{"formula": "La2 Na1 O8 Rb4 Ta1", "sg": "No. 64", "xc": "r²SCAN+rVV10", "total magnetic moment [μB per formula unit]": 0.00}
{"formula": "Cr3 Cs1 K2 Te6", "sg": "No. 12", "xc": "DFT-r2SCAN", "remark": "another spin order may be lower", "total magnetic moment [μB per formula unit]": 9.0}
{"formula": "Co1 O2 Sr1", "sg": "No. 152", "xc": "SCAN+rVV10", "remark": "other calculations of this phase find no net moment", "total magnetic moment per formula unit [μB]": 3.0}
{"formula": "Pt1 Te1", "sg": "No. 131", "xc": "DFT-r2SCAN", "net moment per formula unit [μB]": 0.00}